1. monoclinic Hg2SiF5 (Cm, no. 8): r²SCAN+rVV10 net moment 0.00 μB/atom
2. tetragonal Na2TlAsO4 (I-42m, no. 121): BLYP (remark: doubtful) hole mass (harmonic mean over directions) 1.157 m_e